[Meep, on r²SCAN with the gap of HSE06] zincblende BeTe: extinction ratio of the wire-grid polarizer at 365 nm = 0.8 dB, wire grid polariser transmission at 365 nm = 96 %
[Meep, on r²SCAN] CPrSi2W2 (P4/mmm): extinction ratio of the wire-grid polarizer at 365 nm = 38.0 dB, wire grid polariser transmission at 365 nm = 63 %
[Meep, on r²SCAN with the gap of HSE06] zinc-blende BP (F-43m): extinction ratio of the wire-grid polarizer at 365 nm = 0.7 dB, wire grid polariser transmission at 365 nm = 96 %